Computed values

1. CO8Rb3V [Cm, #8], neutral O vacancy (site 5 of 6), supercell size: 26 atoms: hybrid DFT (HSE06) largest shift of a host atom 0.829 Å
2. stannite-type Cu2GeHgS4, XPS S 2p3/2 signal: hybrid DFT (HSE06) binding energy from the valence band top 161.37 eV